bilayer TeO2
functional: r2SCAN+rVV10
remark: this method failed a lab check: normal stiffness
normal stiffness: 96.6 GPa/nm

double-layer MgB₂Se₆
functional: r2SCAN+rVV10
normal stiffness: 47.8 GPa/nm
k_s: 8.05 GPa/nm
vertical separation Δz from the lower layer's top atom to the upper layer's bottom atom: 2.42 Å

double-layer Ca₂N
functional: r2SCAN+rVV10
remark: this method failed a lab check: normal stiffness
normal stiffness: 114.7 GPa/nm

double-layer VCl₂
functional: r2SCAN+rVV10
remark: this method failed a lab check: normal stiffness
normal stiffness: 45.9 GPa/nm

double-layer LaTe₂S
functional: r2SCAN+rVV10
normal stiffness: 57.2 GPa/nm
k_s: 15.7 GPa/nm
vertical separation Δz from the lower layer's top atom to the upper layer's bottom atom: 3.72 Å

double-layer TaSe₂Br₂
functional: r2SCAN+rVV10
normal stiffness: 43.0 GPa/nm
k_s: 10.0 GPa/nm
vertical separation Δz from the lower layer's top atom to the upper layer's bottom atom: 2.25 Å